Simulation summary

PdSbAs (P213) by HSE06, intrinsic part, bands filled at 300 K -> σSH (HSE06) 25 ħ/e S/cm, unconventional spin Hall conductivity (HSE06, spin polarisation along the spin flow) 114 ħ/e S/cm